| compound | space group | method | volume of the conventional unit cell [Å³] | number of atoms in the cell |
|---|---|---|---|---|
| InGa2As3 | I-4m2 | PBE+D3(BJ) | 299.3 | 12 |